DFT results

Within optB88-vdW, Y$_{8}$C$_{3}$N (space group #166) is found to have an energy of formation of -0.65 eV/atom. Within HSE06+D3, Sb$_{8}$Se$_{3}$S$_{9}$ (space group #2) is found to have an energy of formation of -0.29 eV/atom. AgCuPO$_{4}$ (space group #14) was studied in r2SCAN+rVV10, where its energy of formation equals -1.53 eV/atom. Nb7Sn (space group I4/mmm) was studied in DFT (r2SCAN), where its energy of formation equals -0.06 eV/atom.